Calculated properties

At the r2SCAN level, Zr3TiAl8 in R3m shows a calculated electronic band gap of 0.00 eV. At the r2SCAN+D3(BJ) level, Sn3PtS8 in P2/m shows a m_e* of 1.90 m_0. At the r2SCAN level, tetragonal iron gallium carbide (Fe6Ga2C) in P4/mmm, #123 shows a density of states at the Fermi level of 0.50 per eV per atom. According to r2SCAN with HSE06 band edges, dinickel silicide/silicon(001), with segregated Mg (remark: this method failed its lab check) has an electron barrier height of 0.52 eV and a hole barrier height of 0.60 eV. At the HSE06 level, triclinic C8H19ClGaN in P-1, #2 shows a calculated electronic band gap of 5.97 eV. According to r2SCAN, tetragonal Rh-Pd-Cu compound RhPdCu6 in P4/mmm, #123 has a bulk modulus of 177 GPa. At the HSE06 level, a Se substitutional on P in monoclinic strontium calcium phosphide (SrCa4P8) in C2/m, #12 (on the 8j site with fractional coordinates 0.22, 0.35, 0.73) shows a trap level E_t − E_v (+/0) of 1.38 eV, a trap depth E_c − E_t (+/0) of 0.49 eV, a trap level E_t − E_v (0/−) of 1.43 eV and a trap depth E_c − E_t (0/−) of 0.44 eV. According to r2SCAN, rhombohedral scandium iron germanide (ScFe6Ge4) in R-3m, #166 (120° magnetically ordered state) has a net magnetization of 0.00 Bohr magnetons per atom.